Simulation summary

We ran PET-MAD-S 1.6 (machine-learned potential) on SnZn₃Se₃Te (R3m) and found that its softest optical mode frequency at q = 0 (negative if unstable) is -42.35 cm^-1.
Measurements on BeTe (F-43m) find a smallest direct gap of 4.2 eV. Measurements on BeTe (zinc blende, F-43m) find a band gap of 2.8 eV (300 K, indirect, optical reflection). When wurtzite beryllium telluride (P6₃mc) is calculated with DFT-HSE06, the calculated minimum vertical gap between the valence and conduction bands is 3.53 eV, the calculated band gap including spin-orbit coupling is 2.59 eV and the calculated spin-orbit-corrected direct band-gap energy is 3.21 eV.
We ran MACE-MPA-0 (machine-learned potential) on LaPdAs (I4₁md) and found that its Hill shear modulus is 28.50 GPa, its modulus of elasticity (Hill average) is 76.90 GPa, its elastic tensor component C11 is 118.0 GPa, its elastic tensor component C12 is 58.60 GPa, its elastic tensor component C13 is 66.04 GPa and its elastic tensor component C33 is 157.0 GPa.
We ran r2SCAN + SOC on BeCdSi₂As₄ (I4̄) and found that its relaxation-time-normalized electrical conductivity of the undoped crystal at 900 K is 0.0024 ×10¹⁸ per Ω m s.